When Al2ScYN4 (Cmmm, #65) is calculated with DFT-PBE, the conventional cell volume (Z = 2) is 178.9 Å³ and the volume per atom is 11.18 Å³.